Calculated properties

Zr$_2$Ni$_4$ZnAl (P$\bar{3}$m1, no. 164) by r²SCAN → density 7.361 g/cm³, mean distance to the nearest neighbour 2.502 Å, lattice constant a 4.068 Å, lattice constant c 8.020 Å, mean distance from the Zr site to its 8 nearest neighbours 2.694 Å
Co$_5$Ni$_7$ (Cmmm, no. 65) by r²SCAN → magnetic moment 1.19 μB/atom